First-principles data

formula	symmetry	functional	cell volume V [Å³]	number of atoms in the cell
Mg5Se2STe2	Cm	PBEsol+D3(BJ)	553.8	20